Calculated properties

| formula | space group | method | result |
|---|---|---|---|
| BiTe2Br4 | P-1 | r²SCAN+rVV10 | shortest Bi–Br bond length 2.68 Å; shortest Te–Te distance 2.69 Å |
| RbK5Te3 | C2/c | r²SCAN+rVV10 | shortest K–Te bond length 3.49 Å; shortest Rb–Te bond length 3.57 Å |
| Y2Ru3Sn5 | Ibam | DFT-r2SCAN | shortest Ru–Sn bond length 2.57 Å; shortest Y–Sn bond length 3.24 Å |
| Zr6CoSe2 | P-62m | DFT-r2SCAN | shortest Zr–Co bond length 2.56 Å; shortest Zr–Se bond length 2.88 Å |
| LaFeCuSi2 | I-4m2 | DFT-r2SCAN | shortest Cu–Si bond length 2.40 Å; shortest Fe–Si bond length 2.40 Å; shortest La–Si bond length 3.20 Å |
| potassium hexachlorotantalate(V) (KTaCl6) | C2/c | r²SCAN+rVV10 | shortest Ta–Cl bond length 2.35 Å; shortest K–Cl bond length 3.42 Å |
| YBr4 | C2/m | r²SCAN+rVV10 | shortest Br–Br distance 2.30 Å; shortest Y–Br bond length 2.78 Å |
| RbNaSnF6 | Pbcn | DFT-r2SCAN | shortest Sn–F bond length 1.97 Å; shortest Na–F bond length 2.19 Å; shortest Rb–F bond length 2.84 Å |
| Ti5MoIn2 | I4/mmm | DFT-r2SCAN | shortest Ti–Mo bond length 2.76 Å; shortest Ti–Ti distance 2.76 Å; shortest Ti–In bond length 2.94 Å |
| La2CoNiSi4 | Amm2 | DFT-r2SCAN | shortest Co–Si bond length 2.31 Å; shortest Ni–Si bond length 2.33 Å; shortest La–Si bond length 3.11 Å |
| Na3CoCr3S8 | R-3m | DFT-r2SCAN | shortest Co–S bond length 2.31 Å; shortest Cr–S bond length 2.40 Å; shortest Na–S bond length 2.82 Å |
| Fr2NaBi | P6_3/mmc | r²SCAN+rVV10 | shortest Na–Bi bond length 3.39 Å; shortest Fr–Bi bond length 4.00 Å |
| Mg6MnPt5 | Immm | DFT-r2SCAN | shortest Mg–Pt bond length 2.67 Å; shortest Mn–Pt bond length 2.85 Å |
| K3TaTe2S2 | Fmm2 | r²SCAN+rVV10 | shortest Ta–S bond length 2.25 Å; shortest Ta–Te bond length 2.65 Å; shortest K–S bond length 3.18 Å |
| Cm4VO4Se4 | C2/m | DFT-r2SCAN | shortest V–O bond length 1.83 Å; d_NN(Cm–O) 2.30 Å; shortest V–Se bond length 2.63 Å; d_NN(Cm–Se) 3.02 Å |
| MnNpI6 | P-31m | r²SCAN+U+rVV10 | shortest Mn–I bond length 2.92 Å; shortest Np–I bond length 2.99 Å |
| La2RuCu | Amm2 | DFT-r2SCAN | shortest Ru–Cu bond length 2.71 Å; shortest La–Cu bond length 2.99 Å; shortest La–Ru bond length 2.99 Å |
| K2Zr(AsO4)2 | P-3 | DFT-r2SCAN | shortest As–O bond length 1.66 Å; shortest Zr–O bond length 2.09 Å; shortest K–O bond length 2.60 Å |
| K2Tb2US6 | C2/m | r²SCAN+rVV10 | shortest U–S bond length 2.71 Å; shortest Tb–S bond length 2.75 Å; shortest K–S bond length 3.20 Å |
| Zr2Pd2P3 | C2/m | DFT-r2SCAN | shortest Pd–P bond length 2.31 Å; shortest Zr–P bond length 2.61 Å |
| MgPt9Sb2 | P4/mmm | DFT-r2SCAN | shortest Pt–Sb bond length 2.78 Å; shortest Mg–Pt bond length 2.80 Å; shortest Pt–Pt distance 2.80 Å |
| C12H13Br2OP | Cc | r²SCAN+rVV10 | shortest C–H bond length 1.08 Å; shortest C–C distance 1.36 Å; shortest P–O bond length 1.48 Å; shortest C–Br bond length 2.00 Å |
| ScAs3O9 | Cc | DFT-r2SCAN | shortest As–O bond length 1.63 Å; shortest Sc–O bond length 2.08 Å |
| Mo8P5 | Pm | DFT-r2SCAN | shortest Mo–P bond length 2.35 Å |
| TlLaSiS4 | P2_1 | r²SCAN+rVV10 | shortest Si–S bond length 2.10 Å; shortest La–S bond length 2.89 Å; shortest Tl–S bond length 3.25 Å |
| La6N2Se3S | C2/m | DFT-r2SCAN | shortest La–N bond length 2.68 Å; shortest La–S bond length 2.87 Å; shortest La–Se bond length 2.98 Å |
| SrPdAuSn2 | P4/nmm | DFT-r2SCAN | shortest Pd–Sn bond length 2.63 Å; shortest Au–Sn bond length 2.78 Å; shortest Sr–Sn bond length 3.54 Å |
| barium titanium selenide (BaTiSe3) | C2/m | r²SCAN+rVV10 | shortest Ti–Se bond length 2.54 Å; shortest Ba–Se bond length 3.29 Å |
| Cs2KHTe | P4/mmm | r²SCAN+rVV10 | shortest K–H bond length 2.75 Å; shortest Cs–H bond length 2.89 Å; shortest Cs–Te bond length 4.00 Å |
| K3NpPu2O9 | Cm | r²SCAN+U | shortest Np–O bond length 2.05 Å; shortest Pu–O bond length 2.09 Å; shortest K–O bond length 3.01 Å |
| CuIn2AsTe2 | I-4m2 | r²SCAN+rVV10 | shortest Cu–Te bond length 2.57 Å; shortest In–As bond length 2.64 Å |
| PaUO4 | I41/amd | r²SCAN+U | shortest Pa–O bond length 2.33 Å; shortest U–O bond length 2.42 Å |